| compound | symmetry | theory | distance from antimony to the closest atom in its first coordination shell [angstrom] | longest Sb bond length in the first coordination shell [angstrom] |
|---|---|---|---|---|
| In2AlPSb2 | Cm | HSE | 2.671 | 2.829 |